Crystal & Space group & Functional & Result \\
\hline
sodium palladium iron fluoride NaPdFeF$_6$ & P4$_2$nm & PBE+U & volume of the conventional unit cell 246.1 Å³; number of formula units Z 2 \\
lithium yttrium silicide Li$_4$Y$_3$Si$_4$ & Immm & DFT-PBE & conventional cell volume 401.7 Å³; number of atoms in the cell 22 \\
intermetallic Nb$_6$Ag$_3$Hg & Amm2 & DFT-r2SCAN & volume of the unit cell 359.8 Å³; number of formula units Z 2 \\
yttrium nickel silicide YNiSi$_2$ & Cmcm & DFT-r2SCAN & unit-cell volume 258.2 Å³; number of atoms in the cell 16 \\
barium indium molybdenum fluoride BaInMoF$_6$ & P-3 & r2SCAN+U & unit cell volume 318.6 Å³; number of formula units Z 2 \\
TaMo3Se8 & Imm2 & PBE+D3(BJ) & conventional cell volume 481.1 Å³; number of formula units Z 2 \\
Ba$_3$In$_2$As$_2$P$_2$ & Cm & DFT-HSE06 & unit cell volume (18 atoms) 557.2 Å³ \\
indium aluminum phosphide InAl$_3$P$_4$ & I-42m & mBEEF & volume of the conventional unit cell 344.9 Å³; number of formula units Z 2 \\
In$_4$B$_3$N$_6$P & R3m & DFT-PBEsol & unit cell volume (hexagonal axes) 511.4 Å³; number of formula units Z 3; volume per atom 12.18 Å³ \\
nickel gallium aluminum oxide NiGaAlO$_4$ & Imma & PBE+U & unit cell volume 286.4 Å³; number of formula units Z 4 \\
barium hafnium selenide Ba$_3$Hf$_2$Se$_7$ & I4/mmm & r2SCAN+rVV10 & cell volume V (Z = 2) 710.6 Å³ \\
intermetallic NiFe & R-3m & PET-OMat-S (machine-learned potential) & unit cell volume (hexagonal axes) 67.31 Å³; number of formula units Z 3; volume per atom 11.22 Å³ \\